Calculated properties

| Compound | Symmetry | Case | Theory | Result | experiment |
|---|---|---|---|---|---|
| BaI2·2H2O | C2/c, No. 15 | - | r²SCAN+rVV10 | E_form -1.45 eV atom⁻¹ | formation enthalpy -1218 kJ/mol for BaI2(H2O)2 (monoclinic, 298 K) |
| HgHfO3 | R-3c, No. 167 | compare: mixture | RPBE | volume calculated with the RPBE functional 13.78 Å³/atom; RPBE enthalpy of formation ΔHf at 0 K -1.902 eV atom⁻¹ | - |
| ordered Sc0.5In0.5N | P3m1, No. 156 | - | GGA-PBE | average ε∞ 6.805; long-wavelength index of refraction (isotropic average) 2.609; min. optical phonon freq. at Γ (imag. as negative) 118.7 1/cm | - |
| LaAgSn | F-43m | - | r2SCAN meta-GGA | ρ 7.14 g/cm3; cohesive energy (E_coh) 4.01 eV atom⁻¹; density of states at the Fermi energy 0.073 per eV per atom | - |